| Formula | Space group | Method | Formation enthalpy [eV per atom] | experimental value |
|---|---|---|---|---|
| Na2MgTiS4 | I-4, No. 82 | r²SCAN+rVV10 | -1.47 | - |
| CoBe3 | I4/mmm, No. 139 | r2SCAN | -0.22 | - |
| Pt5Cu4Sb | P-1, No. 2 | r2SCAN | -0.23 | - |
| Ti2CuAg | P4/mmm, No. 123 | vdW-DF | 0.05 | - |
| Y2Tl2N | P-3m1 | r²SCAN+rVV10 | -0.95 | - |
| Na3Mn2Sb3O12 | R3 | r²SCAN+U | -1.86 | - |
| NaBiP2Se6 | Pc | r2SCAN | -0.44 | - |
| Y2GeN2 | P4/nmm, No. 129 | r²SCAN+rVV10 | -1.41 | - |
| half-Heusler LuPdBi | F-43m | r2SCAN | -0.96 | - |
| Pd2GeAs | P-6m2, No. 187 | r2SCAN | -0.32 | - |
| TlF | Cmcm | PBE | -1.72 | TlF (Pbcm): formation enthalpy = -1.683 eV/atom (298 K) |
| SiBPO6 | C2, No. 5 | r2SCAN | -2.62 | - |